{"formula": "OsC4O4Cl2", "sg": "C2/c, #15", "xc": "r²SCAN+rVV10", "cell volume V [Å³]": 755.5, "number of formula units Z": 4}
{"formula": "Pd3ScMg2", "sg": "P4/mmm, #123", "xc": "MACE-MPA-0 (machine-learned potential)", "unit cell volume [Å³]": 100.9, "number of formula units Z": 1}
{"formula": "Al5Er3O12 garnet", "xc": "r²SCANh", "cell volume (Z = 8) [Å³]": 1688}
{"formula": "DyZn5Al3", "sg": "I4/mmm", "xc": "r2SCAN", "volume of the unit cell [Å³]": 1180, "number of formula units Z": 8}
{"formula": "Na4HF3", "sg": "Pm-3m", "xc": "PBEsol", "cell volume V (Z = 1) [Å³]": 101.1}
{"formula": "Cr2NbCN2", "sg": "P3m1, #156", "xc": "PBE", "conventional cell volume (Z = 1) [Å³]": 55.23}
{"formula": "AlGaAu", "sg": "F-43m, #216", "xc": "PBEsol", "conventional cell volume (12 atoms) [Å³]": 218.4}
{"formula": "InRu3Sc2", "sg": "Cmmm, #65", "xc": "r2SCAN", "unit cell volume (12 atoms) [Å³]": 195.7}